Calculated properties

We ran N12 on WCoGe in Pnma and found that its cell volume V is 157.5 Å³, its number of atoms in the cell is 12 and its volume per atom is 13.13 Å³.
When LiAlSi4O10 in P2/c is calculated with DFT (r2SCAN), the cell volume is 426.9 Å³ and the number of formula units Z is 2.